Calculated properties

HSE06+D3 run on Rb2Cd3SnP4 (space group P-3m1) finished: calculated Eg = 0.98 eV
r²SCAN run on Mg2VN3 (space group Cmc2_1) finished: energy offset between the first and second valence bands = 0.00 eV
r²SCAN+rVV10 run on BaAc2MnS5 (space group I4/mcm) finished: average partial charge on barium by Bader partitioning = 1.54 e, average partial charge on manganese by Bader partitioning = 1.16 e, average partial charge on actinium by Bader partitioning = 2.04 e, average partial charge on sulfur by Bader partitioning = -1.36 e
r²SCAN run on PdSnSb (space group P2_1/c) finished: absorption cross section per particle volume (C_abs/V) for a small sphere immersed in water, 400 to 700 nm = 10 μm²/μm³, absorption cross section per particle volume (C_abs/V) for a small sphere immersed in water, 700 to 1350 nm = 3.4 μm²/μm³